- non-crystalline B39C22N39 (at.%, ρ = 2.855 g/cm³): r²SCAN+rVV10 (remark: a learned potential made the glass) Young's modulus 421.238 GPa, mean coordination 3.468, mean bond length 1.510 Å, formation energy -0.467 eV/atom, pressure 5.985 GPa
- non-crystalline C13H26N5Si56 (ρ = 1.908 g/cm³): r²SCAN+rVV10 (remark: a learned potential made the glass) Young's modulus 75.079 GPa, mean bond length 2.176 Å, formation energy 0.099 eV/atom, pressure -2.223 GPa
- NbO2 (niobium dioxide) (I41/amd, #141): r2SCAN Young's modulus 258 GPa
- palladium tantalum sulfide PdTa4S8 (P63/mmc, #194): r2SCAN Young's modulus 105 GPa, Poisson ratio 0.28, density 7.49 g/cm³, hydrostatic bulk modulus 71.5 GPa
- non-crystalline B63H37 (ρ = 1.766 g/cm³): r²SCAN+rVV10 (remark: a learned potential made the glass) Young's modulus 138.732 GPa, mean coordination 6.205, mean bond length 1.775 Å, formation energy 0.065 eV/atom, pressure 8.175 GPa
- non-crystalline C5H20Si75 (ρ = 2.280 g/cm³): r²SCAN+rVV10 (remark: a learned potential made the glass) Young's modulus 104.558 GPa, mean coordination 4.009, mean bond length 2.310 Å, formation energy 0.219 eV/atom, pressure 3.239 GPa
- non-crystalline C56Si30N14 (ρ = 2.972 g/cm³): r²SCAN+rVV10 (remark: a learned potential made the glass) Young's modulus 322 GPa, mean coordination 3.59, mean bond length 1.720 Å, formation energy 0.133 eV/atom, pressure 5.1 GPa
- non-crystalline B41C42N17 (at.%, ρ = 2.304 g/cm³): r²SCAN+rVV10 (remark: a learned potential made the glass) Young's modulus 252 GPa, mean coordination 3.34, mean bond length 1.521 Å, formation energy -0.0108 eV/atom, pressure 1.2 GPa
- barium palladium scandium sulfide BaPdScS3 (Cmcm, #63): r2SCAN Young's modulus 67.2 GPa, Poisson ratio 0.32, density 4.86 g/cm³, hydrostatic bulk modulus 63.4 GPa, bulk over shear modulus 2.50
- non-crystalline Si62N31B7 (ρ = 2.589 g/cm³): r²SCAN+rVV10 (remark: a learned potential made the glass) Young's modulus 164 GPa, mean coordination 3.65, mean bond length 2.017 Å, formation energy -0.384 eV/atom, pressure -0.43 GPa